Q: What does r2SCAN give for Ta₂TiSe₄ (space group C2/m, No. 12)?
A: The elastic constant (C11) is 154 GPa, the elastic constant (C12) is 51.3 GPa, the elastic constant (C13) is 47.0 GPa, the elastic constant (C22) is 158 GPa, the elastic constant (C23) is 71.3 GPa and the elastic constant (C33) is 186 GPa.